First-principles data

## monoclinic Rh1 Si1 [P21/c]
revPBE+D3 results
theoretical energy gap: 0.00 eV

## trigonal As2 Ga3 In3 P4 [P3m1]
PET-MAD-S 1.6+D3(BJ) (machine-learned potential) results
K_0: 69 GPa

## Zn2C2P3N [Cc]
HSE06 hybrid DFT results
ΔE_mix vs. I-42d ZnCN2 and I-42d ZnCP2: 15.32 meV atom⁻¹

## orthorhombic Cl3 Gd1 [Cmcm]
r2SCAN meta-GGA results
remark: the magnetic order is undecided
magnetic moment per atom: 1.75 μB per atom
measured: Cl3 Gd1 (P63/m): saturation moment per atom = 1.75 μB

## cubic O6 Sc3 Tl1 [Ia-3]
r2SCAN meta-GGA results
mean atomic volume: 12.6 Å^3/atom

## orthorhombic Al1 As1 Ga1 N1 [Pmn21]
PET-OMAD-S (machine-learned potential) results
mean atomic volume: 15.5 Å^3/atom

## orthorhombic La2 N5 Nb1 Ti1 [Cmc21]
r2SCAN meta-GGA results
bulk modulus: 98.5 GPa

## Tb2MgGe2 [P4/mbm]
HSE06 hybrid DFT results
conductivity-to-relaxation-time ratio (undoped, a direction, 300 K): 120 ×10¹⁸ per Ω m s
conductivity-to-relaxation-time ratio (undoped, a direction, 600 K): 120 ×10¹⁸ per Ω m s
conductivity-to-relaxation-time ratio (undoped, a direction, 900 K): 120 ×10¹⁸ per Ω m s
undoped electrical conductivity over relaxation time along the c axis at 300 K: 240 ×10¹⁸ per Ω m s
undoped electrical conductivity over relaxation time along the c axis at 600 K: 240 ×10¹⁸ per Ω m s
undoped electrical conductivity over relaxation time along the c axis at 900 K: 240 ×10¹⁸ per Ω m s

## MoPd12 [Im-3]
r2SCAN meta-GGA results
mean atomic volume: 15.5 Å^3/atom

## MoO3 [Pna21], (100) surface, ending in O over half a plane of O and Mo, from the bulk band edges
HSE06 hybrid DFT results
surface ionisation energy: 9.31 eV
measured: MoO3 (Pnma): surface ionisation energy = 9.5 eV

## orthorhombic Ba1 N2 Si1 [Cmce], C-for-N substitution, site 8e at 0.25 0.4 0.25, in the growth that favours it most
r²SCAN with HSE06 band edges results
E_form (E_F at midgap): 1.17 eV

## cubic Fe4 Ga1 Ti1 [F-43m]
r2SCAN meta-GGA results
unscreened intraband plasma energy: 3.42 eV
energy of the lowest plasmon mode: 16.30 eV
total solar absorptance of an opaque surface: 39 %
visible light transmittance of a 10 nm film: 19 %
mean imaginary part of the interband dielectric function from 800 to 2500 nm: 51